Fe6GeB2 (space group Immm, orthorhombic) | DFT (r2SCAN) | volume of the conventional unit cell: 373.7 Å³ | number of atoms in the cell: 36
MoNbC (space group Fdd2, orthorhombic) | DFT (r2SCAN) | volume of the conventional unit cell: 630.7 Å³ | number of formula units Z: 16